First-principles data

Calculations on Ir2SrGe2 (I4/mmm) with HSE06 + SOC yield a σ/τ (undoped, 300 K) of 380 ×10¹⁸ per Ω m s, a σ/τ (undoped, 600 K) of 380 ×10¹⁸ per Ω m s and a σ/τ (undoped, 900 K) of 380 ×10¹⁸ per Ω m s.